Calculated properties

Calculations on AgCuSn4 (P4/mmm) with r²SCAN yield a frequency of the lowest Γ-point optical mode (negative values denote imaginary frequencies) of 47.02 cm⁻¹.